First-principles data

Ba2CaTaO6H (space group Cm) / r2SCAN / unit cell volume 312.6 Å³ / number of formula units Z 2
stannite Cu2ZnGeSe4 (space group I-42m) / LDA / unit-cell volume 332.0 Å³ / number of formula units Z 2 / volume per atom 20.75 Å³
Mo2Zn (space group P-3m1) / vdW-DF2 / cell volume (Z = 1) 49.37 Å³
NaClF6 (space group R-3m) / r2SCAN / volume of the unit cell (hexagonal axes) 332.4 Å³ / number of formula units Z 3
OsC3O3F2 (space group P31) / r2SCAN / cell volume V 542.4 Å³ / number of atoms in the cell 27
ScSF (space group P4/nmm) / B3PW91 / unit-cell volume (Z = 2) 82.72 Å³
titanium iridium oxide (TiIrO4) (space group Cmmm) / PBEsol / cell volume V (12 atoms) 126.5 Å³ / volume per atom 10.54 Å³
indium gallium aluminum nitride (InGa3Al2N6) (space group Cm) / r2SCAN / conventional cell volume 280.8 Å³ / number of formula units Z 2 / volume per atom 11.70 Å³
TaNbWC3 (space group P-62m) / PBE / volume of the unit cell 142.1 Å³ / number of atoms in the cell 12
lutetium niobium selenide (LuNbSe4) (space group C2/c) / r2SCAN / volume of the unit cell (Z = 4) 580.5 Å³ / volume per atom 24.19 Å³
NiPt intermetallic (space group Pm-3m) / PET-OMat-S (machine-learned potential) / volume of the unit cell 26.56 Å³ / number of formula units Z 1 / volume per atom 13.28 Å³
ZrPdHg2 intermetallic (space group P4/mmm) / PET-OMat-S (machine-learned potential) / cell volume 81.08 Å³ / number of atoms in the cell 4 / volume per atom 20.27 Å³
thallium mercury bromide (Tl2HgBr4) (space group C2/m) / r2SCAN / unit cell volume (14 atoms) 488.8 Å³
WTe2 (tungsten telluride) (space group R3m) / r²SCAN+rVV10 / volume of the conventional unit cell (hexagonal axes, Z = 3) 233.1 Å³ / volume per atom 25.90 Å³
C16H22Br6F2N2Sn (space group P-1) / HSE06+D3(BJ) (remark: doubtful: the cell isn't fully relaxed) / unit cell volume (Z = 1) 602.2 Å³
MoTi4C3N2 (space group R-3m) / r2SCAN / cell volume (hexagonal axes, Z = 3) 297.0 Å³